[HSE06 + spin-orbit coupling] orthorhombic LaOS (space group Cmce, #64), mobile electrons: peak thermoelectric power factor per relaxation time at 300 K = 59 ×10¹⁰ W/(m K² s), peak thermoelectric power factor per relaxation time at 600 K = 110 ×10¹⁰ W/(m K² s), peak thermoelectric power factor per relaxation time at 900 K = 130 ×10¹⁰ W/(m K² s)
[r2SCAN + spin-orbit coupling] Zn3BeS4 (space group R3m), holes: maximum power factor divided by relaxation time at 600 K with a Seebeck coefficient magnitude of at least 100 μV/K = 20 ×10¹⁰ W/(m K² s)
[HSE06 + spin-orbit coupling] scheelite LuNbO4 (space group I41/a), electrons: peak thermoelectric power factor per relaxation time at 300 K = 24 ×10¹⁰ W/(m K² s), peak thermoelectric power factor per relaxation time at 600 K = 37 ×10¹⁰ W/(m K² s), peak thermoelectric power factor per relaxation time at 900 K = 39 ×10¹⁰ W/(m K² s)
[r2SCAN + spin-orbit coupling] K2Pb2Ge2O7 (space group P-3), electrons: peak thermoelectric power factor per relaxation time at 300 K = 6.9 ×10¹⁰ W/(m K² s), peak thermoelectric power factor per relaxation time at 600 K = 21 ×10¹⁰ W/(m K² s), peak thermoelectric power factor per relaxation time at 900 K = 36 ×10¹⁰ W/(m K² s)
[hybrid DFT (HSE06)] rhombohedral In7Te10 (space group R32, #155), mobile electrons: peak thermoelectric power factor per relaxation time at 300 K = 14 ×10¹⁰ W/(m K² s), peak thermoelectric power factor per relaxation time at 600 K = 18 ×10¹⁰ W/(m K² s), peak thermoelectric power factor per relaxation time at 900 K = 19 ×10¹⁰ W/(m K² s)
[r2SCAN + spin-orbit coupling] TlIn3F10 (space group Pmma), electrons: peak thermoelectric power factor per relaxation time at 300 K = 6.2 ×10¹⁰ W/(m K² s), peak thermoelectric power factor per relaxation time at 600 K = 15 ×10¹⁰ W/(m K² s), peak thermoelectric power factor per relaxation time at 900 K = 24 ×10¹⁰ W/(m K² s)
[HSE06 + spin-orbit coupling] SrSn3Se4 (space group Pm), holes: maximum power factor divided by relaxation time at 300 K with a Seebeck coefficient magnitude of at least 100 μV/K = 3.6 ×10¹⁰ W/(m K² s), maximum power factor divided by relaxation time at 600 K with a Seebeck coefficient magnitude of at least 100 μV/K = 7.9 ×10¹⁰ W/(m K² s), maximum power factor divided by relaxation time at 900 K with a Seebeck coefficient magnitude of at least 100 μV/K = 24 ×10¹⁰ W/(m K² s)
[r2SCAN + spin-orbit coupling] trigonal SrZn2P2 (space group P-3m1, #164), mobile electrons (remark: The undoped crystal's own electrons and holes change the coefficient by 10 μV/K or more up to 10¹⁸ per cm³ at 900 K, and the second set's often at heavier doping and lower temperature too. Those values hang on the gap, and on giving electrons and holes the same relaxation time. r2SCAN usually makes a gap too narrow. HSE06 gives these bands a gap of 1.45 eV): maximum power factor divided by relaxation time at 300 K with a Seebeck coefficient magnitude of at least 100 μV/K = 20 ×10¹⁰ W/(m K² s)